Computed values

Ca2Pd3AgSn4 (P-4m2)
functional: DFT (r2SCAN)
4d-projected electron count per Pd site in the occupied bands: 9.4
palladium 4d band centre (filled states only, Fermi level at zero): -3.36 eV
4d-projected electron count per Ag site in the occupied bands: 9.8
silver 4d band centre (filled states only, Fermi level at zero): -5.37 eV
5s-projected electron count per Sn site in the occupied bands: 1.5
tin 5s band centre (filled states only, Fermi level at zero): -7.59 eV

CdHfO3 (R-3), +1.6% biaxial strain in the (10-10) plane
functional: r2SCAN50
theoretical energy gap: 7.77 eV

Ti2GaN (P63/mmc), (10-11) surface, ending in half a plane of N over Ga
functional: DFT (r2SCAN)
surface energy σ: 1.97 J m-2

CsNaMnTe2 (I-4m2)
functional: DFT-PBEsol
largest normal-mode wavenumber at the simulation cell's Brillouin-zone center: 241.0 cm^-1
largest local spin magnetic moment μ_spin: 4.467 Bohr magnetons